Calculated properties

NiAs-type AlAs (P63/mmc), Bi substituting for Al, 12.5% Bi by DFT-LDA -> electronic density of states near the Fermi level (within about 0.4 eV) 0.251 states/eV per atom
hexagonal Sn3PdLa3Ge2 (P-62m, no. 189) by r2SCAN meta-GGA -> Sn 5s PDOS per atom integrated over occupied states 1.4, mean energy of the filled tin 5s states measured from the Fermi level -7.34 eV, Sn 5p PDOS per atom integrated over occupied states 2.5, mean energy of the filled tin 5p states measured from the Fermi level -2.98 eV, Ge 4s PDOS per atom integrated over occupied states 1.4, mean energy of the filled germanium 4s states measured from the Fermi level -8.33 eV
tetragonal CrBa2O3F (P4/nmm, no. 129), V_Ba^0 defect (next to 9 O), 28-site supercell by DFT (PBEsol) -> total spin moment ms of the cell 10 μB, largest local spin magnetic moment μ_spin 2.220 μB
orthorhombic lead monosulfide (Pnma, no. 62), electron transport by r2SCAN + spin-orbit coupling (remark: The undoped crystal's own electrons and holes change the coefficient by 10 μV/K or more up to 10¹⁸ per cm³ at 900 K, and the second set's often at heavier doping and lower temperature too. Those values hang on the gap, and on giving electrons and holes the same relaxation time. r2SCAN usually makes a gap too narrow. HSE06 gives these bands a gap of 1.31 eV) -> (S²σ/τ)_max at T = 300 K 20 ×10¹⁰ W/(m K² s), (S²σ/τ)_max at T = 600 K 54 ×10¹⁰ W/(m K² s), (S²σ/τ)_max at T = 900 K 88 ×10¹⁰ W/(m K² s)
monoclinic Au4Cu5Ti (C2/m, no. 12) by vdW-DF3-opt2 (remark: doubtful: it includes the strain energy of another functional's geometry) -> ΔHf -0.12 eV atom⁻¹
Li2MoOF5 (Cm) by r2SCAN+U shifted to the HSE06 gap -> optical absorption edge at 1 μm⁻¹ (direct transitions only) 3.44 eV, calculated absorption onset relative to the band gap 0.12 eV, optical absorption edge at 10 μm⁻¹ (direct transitions only) 5.70 eV, α at 589 nm (direct transitions only) 0.00 per μm, ideal solar conversion efficiency of a 0.5 micron thick PV cell without phonon-assisted absorption 0.9 %
rhombohedral Mo3AlO6 (R-3, no. 148) by PET-MAD, harmonic, on a structure that the potential relaxed and DFT didn't -> lowest Γ-point optical phonon frequency from a machine-learned potential (negative if imaginary) 135 cm⁻¹, highest Γ-point phonon frequency without LO-TO splitting (machine-learning potential) 794 cm⁻¹, lowest cell-doubling zone-boundary phonon frequency (MLIP, imaginary modes shown as negative) 72 cm⁻¹, largest imaginary phonon frequency from a machine-learning potential (given as negative, 0 if none) 0 cm⁻¹, MLIP maximum phonon frequency 794 cm⁻¹, average vibrational frequency calculated with a machine-learned force field 395 cm⁻¹
orthorhombic RhFe5Hf6 (Immm, no. 71) by r2SCAN meta-GGA -> N(EF) with SOC 0.41 per eV per atom, atomisation energy per atom including spin-orbit effects 5.65 eV atom⁻¹